DFT results

Compound; Space group; System; Functional; Remark; Result; experiment
Cs2Mg3AcF12; R-3m; -; r²SCAN; -; "formation energy relative to the convex hull 61 meV atom⁻¹; cohesive energy per atom 4.69 eV/atom; total DOS at the Fermi energy 0.59 per eV per atom; Sommerfeld constant without mass enhancement 24.8 mJ/(mol K²); ρ 4.55 g/cm³; ΔEf with SOC -3.549 eV/atom"; -
CaCd2; Imma; -; r²SCAN; -; "formation energy relative to the convex hull 0.0 meV atom⁻¹; cohesive energy per atom 1.78 eV/atom; total DOS at the Fermi energy 0.56 per eV per atom; Sommerfeld constant without mass enhancement 3.96 mJ/(mol K²); ρ 5.62 g/cm³"; -
a-Zr0.67N0.33; -; -; r²SCAN; "a learned potential made the glass; some cells are partly ordered"; "D(EF) 0.58 per eV per atom; Sommerfeld parameter γ without mass enhancement 1.7 ×10⁻⁴ k_B/K per atom"; -
amorphous Ti40Nb11Bi8Te41 oxide; -; -; r²SCAN+rVV10; a learned potential made the glass; "phonon entropy at room temperature 2.53 k_B per atom; phonon zero-point energy 67.5 meV atom⁻¹"; -
CeHg2In3Cl6; C2/m; -; r²SCAN+U; -; "formation energy relative to the convex hull 71 meV atom⁻¹; total DOS at the Fermi energy 0.006 per eV per atom; Sommerfeld constant without mass enhancement 0.18 mJ/(mol K²); ρ 4.59 g/cm³"; -
CrCo5Ga4; P4/mmm; (110) surface, 4.0 Å film; PBEsol+DMFT; -; Sommerfeld coefficient γ 102.2 mJ/(mol K²); -
Sc3PtIn3Sn2; P-62m; -; r²SCAN; -; "formation energy relative to the convex hull 83 meV atom⁻¹; cohesive energy per atom 4.12 eV/atom; total DOS at the Fermi energy 0.69 per eV per atom; Sommerfeld constant without mass enhancement 14.58 mJ/(mol K²); ρ 7.58 g/cm³; ΔEf with SOC -0.616 eV/atom"; -
Pt4NiAl5; Cmmm; -; PBEsol+DMFT; -; Sommerfeld coefficient γ 8.80 mJ/(mol K²); -
AlNiPt2; P4/mmm; -; PBEsol+DMFT; -; Sommerfeld coefficient γ 15.676 mJ/(mol K²); -
BaPdGa2Ge; I4mm; -; r²SCAN; -; "formation energy relative to the convex hull 19 meV atom⁻¹; cohesive energy per atom 3.77 eV/atom; total DOS at the Fermi energy 0.40 per eV per atom; Sommerfeld constant without mass enhancement 4.75 mJ/(mol K²); ρ 6.93 g/cm³"; -
TaNi2Te3; P21/m; -; PBEsol+DMFT at 600 K with a fixed double counting; -; "DMFT magnetic-ion character of the band-edge states (lesser of the two edge values, 0 if there is no gap or a broad band defines it) 0.00 %; electronic heat capacity coefficient by DMFT 6.72 mJ/(mol K²)"; -
GdCoGa5; P4/mmm; -; r²SCAN+DMFT at 600 K with a fixed double counting; -; "DMFT magnetic-ion character of the band-edge states (lesser of the two edge values, 0 if there is no gap or a broad band defines it) 0.00 %; electronic heat capacity coefficient by DMFT 4.83 mJ/(mol K²)"; -
V2MoGe6(001) slab; C222; 13.2 Å thick layer; PBEsol+DMFT; -; Sommerfeld coefficient γ 40.239 mJ/(mol K²); -
YNiP2; I-4m2; -; PBEsol+DMFT; -; Sommerfeld coefficient γ 3.304 mJ/(mol K²); -
Ag3VSe3S; R3m; -; r²SCAN+rVV10; -; "S_vib at 50 K 66.4 J/(mol K); S_vib at 100 K 137.6 J/(mol K); S_vib at 200 K 244.8 J/(mol K); S_vib at 298 K 316.8 J/(mol K); S_vib at 600 K 451.2 J/(mol K); S_vib at 1000 K 552.0 J/(mol K)"; -
Y4O4S3; Amm2; -; r²SCAN; -; "S_vib at 50 K 15 J/(mol K); S_vib at 100 K 64 J/(mol K); S_vib at 200 K 168 J/(mol K); S_vib at 298 K 254 J/(mol K); S_vib at 600 K 428 J/(mol K); S_vib at 1000 K 563 J/(mol K)"; -
NaCuSe3; C2/c; -; r²SCAN; -; "formation energy relative to the convex hull 78 meV atom⁻¹; cohesive energy per atom 2.93 eV/atom; total DOS at the Fermi energy 0.30 per eV per atom; Sommerfeld constant without mass enhancement 3.55 mJ/(mol K²); ρ 4.57 g/cm³"; -
Sc9ZrAl2; P4/mmm; -; r²SCAN; -; "formation energy relative to the convex hull 58 meV atom⁻¹; cohesive energy per atom 4.23 eV/atom; total DOS at the Fermi energy 0.94 per eV per atom; Sommerfeld constant without mass enhancement 26.8 mJ/(mol K²); ρ 3.35 g/cm³"; -
Mn2Pd6Sn; P-1; -; r²SCAN; -; "formation energy relative to the convex hull 50 meV atom⁻¹; cohesive energy per atom 4.26 eV/atom; total DOS at the Fermi energy 0.36 per eV per atom; Sommerfeld constant without mass enhancement 7.65 mJ/(mol K²); ρ 10.36 g/cm³; ΔEf with SOC -0.444 eV/atom"; -
a-Se0.46Sb0.34As0.2; -; -; r²SCAN+rVV10; a learned potential made the glass; "phonon entropy at room temperature 5.28 k_B per atom; phonon zero-point energy 22.9 meV atom⁻¹"; -
WV2Si6; C222; -; r²SCAN; -; "frequency of the lowest Γ-point optical mode (negative values denote imaginary frequencies) 162.5 1/cm; direction-averaged CLTE at room temperature 7.135 ppm/°C; thermodynamic Grüneisen parameter γth at room temperature 1.591; constant-pressure heat capacity at room temperature 192.06 J/(mol K); entropy (298.15 K) 175.68 J/(mol K)"; -
TaV4CoGa4; P4/m; double counting: fixed, bands: pbesol, kelvin: 600; PBEsol+DMFT at 600 K with a fixed double counting; -; "DMFT magnetic-ion character of the band-edge states (lesser of the two edge values, 0 if there is no gap or a broad band defines it) 0.00 %; electronic heat capacity coefficient by DMFT 32 mJ/(mol K²)"; -
NbMoNi14; P4/mmm; -; r²SCAN; -; "formation energy relative to the convex hull 43 meV atom⁻¹; cohesive energy per atom 4.87 eV/atom; total DOS at the Fermi energy 1.00 per eV per atom; Sommerfeld constant without mass enhancement 37.6 mJ/(mol K²); ρ 9.40 g/cm³"; -
Nb3Al; P4/mmm; +4.5% shear strain between [110] and [001]; PBEsol+DMFT; -; Sommerfeld coefficient γ 7.344 mJ/(mol K²); unstrained Nb3Al (A15, Pm-3n): Sommerfeld coefficient 30 mJ/(mol K²) (unirradiated, derived from upper critical field slope, Hc2 slope and resistivity)
FePd9Sb2; P4/mmm; -; r²SCAN; -; "formation energy relative to the convex hull 38 meV atom⁻¹; cohesive energy per atom 4.19 eV/atom; total DOS at the Fermi energy 0.43 per eV per atom; Sommerfeld constant without mass enhancement 12.1 mJ/(mol K²); ρ 11.14 g/cm³; ΔEf with SOC -0.295 eV/atom"; -
Y2Ir5InGa2; P4/mbm; -; r²SCAN; -; "formation energy relative to the convex hull 57 meV atom⁻¹; cohesive energy per atom 5.88 eV/atom; total DOS at the Fermi energy 0.41 per eV per atom; Sommerfeld constant without mass enhancement 9.7 mJ/(mol K²); ρ 13.47 g/cm³; ΔEf with SOC -0.661 eV/atom"; -
V5CrRu6; Cmmm; -; r²SCAN; -; "formation energy relative to the convex hull 27 meV atom⁻¹; cohesive energy per atom 5.65 eV/atom; total DOS at the Fermi energy 0.83 per eV per atom; Sommerfeld constant without mass enhancement 23.5 mJ/(mol K²); ρ 9.40 g/cm³"; -
LaYRhPd; F-43m; -; r²SCAN; -; "formation energy relative to the convex hull 94 meV atom⁻¹; cohesive energy per atom 5.17 eV/atom; total DOS at the Fermi energy 0.51 per eV per atom; Sommerfeld constant without mass enhancement 4.84 mJ/(mol K²); ρ 8.15 g/cm³"; -
Ti2CoIr; P4/mmm; -; r²SCAN; -; "formation energy relative to the convex hull 14 meV atom⁻¹; cohesive energy per atom 6.02 eV/atom; total DOS at the Fermi energy 0.58 per eV per atom; Sommerfeld constant without mass enhancement 5.48 mJ/(mol K²); ρ 10.1 g/cm³; ΔEf with SOC -0.720 eV/atom"; -
Na2Ge2S5; Cmcm; -; r²SCAN; -; "S_vib at 50 K 43.2 J/(mol K); S_vib at 100 K 111.6 J/(mol K); S_vib at 200 K 220.5 J/(mol K); S_vib at 298 K 297.9 J/(mol K); S_vib at 600 K 446.4 J/(mol K); S_vib at 1000 K 558.9 J/(mol K)"; -
Ba3La4Te8; C2/m; -; r²SCAN+rVV10; -; "formation energy relative to the convex hull 79 meV atom⁻¹; cohesive energy per atom 4.80 eV/atom; total DOS at the Fermi energy 0.36 per eV per atom; Sommerfeld constant without mass enhancement 12.8 mJ/(mol K²); ρ 5.54 g/cm³; ΔEf with SOC -1.884 eV/atom"; -
PrMo2Si2C; P4/mmm; -; r²SCAN; -; "formation energy relative to the convex hull 0.0 meV atom⁻¹; total DOS at the Fermi energy 0.46 per eV per atom; Sommerfeld constant without mass enhancement 6.48 mJ/(mol K²); ρ 6.86 g/cm³"; -